We ran HSEsol on CrRu4NbN6 in P-3m1 (remark: another spin order may be lower) and found that its total spin moment is 1.00 μB/formula unit.
We ran DFT-r2SCAN on orthorhombic Au2FeMn in Pmmm and found that its net magnetic moment is 0.00 μB/formula unit.
When monoclinic Cl6LiMgRh in P2/c is calculated with DFT-r2SCAN, the magnetic moment per formula unit is 0.00 μB.
We ran DFT-PBE on hexagonal Co2NiPd in P-6m2 (remark: another spin order may be lower) and found that its magnetic moment is 4.60 μB per formula unit.
We ran DFT-PBE on monoclinic Co2GeNi2Si in Pm (remark: another spin order may be lower) and found that its total spin moment is 0.95 μB per formula unit.
When trigonal HNiRh in P3m1 is calculated with DFT-r2SCAN, the total magnetic moment per formula unit is 1.16 μB.
When monoclinic Dy2GeO6Pd in P21/c is calculated with DFT-r2SCAN (remark: 4f moments left out), the total magnetization is 0.00 μB per formula unit.
When hexagonal GaSb3Zr5 in P63/mcm is calculated with DFT-r2SCAN, the total spin moment is 0.00 μB per formula unit.
We ran r2SCAN+U+rVV10 on Li2Co(PO4)F in Pnma and found that its magnetic moment per formula unit is 0.00 μB.
We ran DFT-r2SCAN on orthorhombic O4PSc in Cmcm and found that its magnetic moment is 0.00 μB/formula unit.
We ran DFT-r2SCAN on tetragonal Co2KP2 in I4/mmm and found that its net moment per formula unit is 0.00 μB.
We ran DFT-r2SCAN on cubic BaPt4Sb12 in Im-3 and found that its net magnetic moment is 0.00 μB per formula unit.